SbAsO₃ (space group P2₁/c) by r²SCAN+D3(BJ) -> unit cell volume 320.4 Å³, number of formula units Z 4
La₂BiSbTe₂ (space group P4̄m2) by r²SCAN+rVV10 -> cell volume 191.2 Å³, number of formula units Z 1
MgCrGaO4 (space group Imma) by r²SCAN (remark: not the ground state) -> cell volume (28 atoms) 284.0 Å³
Na₂InAlS₄ (space group I4̄) by r²SCAN -> unit-cell volume (16 atoms) 390.8 Å³
cubic perovskite PZO by PBEsol -> cell volume V 71.01 Å³, number of atoms in the cell 5
LuLiO₂ (space group P6₃/mmc) by mBEEF -> conventional cell volume (Z = 2) 113.5 Å³
MgGaAlSe₂STe (space group P1) by PET-OMat-S (machine-learned potential) -> cell volume (7 atoms) 189.8 Å³
Sr₄Ca₁₁VO₁₆ (space group I4/mmm) by r²SCAN -> unit cell volume 924.2 Å³, number of atoms in the cell 64
Ta₄SiSb₂I₂ (space group C2/m) by r²SCAN+rVV10 -> unit cell volume 941.4 Å³, number of formula units Z 4
SnSi₂O₆ (space group C2) by PET-OMat-S (machine-learned potential) -> volume of the conventional unit cell 267.9 Å³, number of formula units Z 2
cesium stannate (Cs₂SnO₃) (space group Cmc2₁) by r²SCAN+rVV10 -> cell volume (24 atoms) 596.6 Å³
tin niobate (SnNb₂O₆) (space group C2/c) by PBE -> cell volume V (Z = 4) 484.2 Å³, volume per atom 13.45 Å³
MoTi₂VO₈ (space group Cmm2) by PET-OMat-S (machine-learned potential) -> unit cell volume 262.3 Å³, number of atoms in the cell 24
half-Heusler TiNiGe (space group F-43m) by PBEsol -> unit-cell volume (Z = 4) 174.8 Å³
defect chalcopyrite cadmium thiogallate by vdW-DF3-opt2 -> cell volume (Z = 2) 314.2 Å³
caesium phosphate (Cs₃PO₄) (space group Pmmn) by PBE -> conventional cell volume 368.3 Å³, number of atoms in the cell 16
SrAl₂ZrO₆ (space group I4̄2m) by LDA -> unit cell volume (Z = 2) 195.8 Å³
Mg₄HgO₅ (space group C2/m) by r²SCAN -> unit cell volume 208.0 Å³, number of atoms in the cell 20
Y₅ScIn₂O₂ (space group Amm2) by MACE-MPA-0 (machine-learned potential) -> conventional cell volume (20 atoms) 440.7 Å³
RbK₃Hg₂O₄ (space group Amm2) by MACE-MPA-0 (machine-learned potential) -> volume of the conventional unit cell 471.5 Å³, number of formula units Z 2
Cs₂Au₃Sn₂ (space group R3̄m) by r²SCAN -> unit cell volume (hexagonal axes, Z = 3) 943.5 Å³
Rh₃Pt (space group I4/mmm) by r²SCAN+D3(BJ)-ATM -> unit cell volume 112.1 Å³, number of atoms in the cell 8
YZrTe4 (space group P2/m) by r²SCAN+rVV10 -> unit cell volume 196.0 Å³, number of atoms in the cell 6
TiSn2S6 (space group R-3) by r²SCAN+D3(BJ) -> conventional cell volume (hexagonal axes, 27 atoms) 593.2 Å³